r²SCAN, harmonic predicts that Ni2ZnSi2 (P-3m1, No. 164) has an upper limit of the r2SCAN phonon spectrum of 431 1/cm, a lowest cell-doubling phonon frequency (r2SCAN, negative if imaginary) of 72 1/cm, a ratio of the frequencies just above and just below the lowest phonon gap in r2SCAN (1 for a gapless spectrum) of 1.33 and a C_V per unit volume at 298 K (r²SCAN, harmonic) of 2.962 MJ/(m³·K).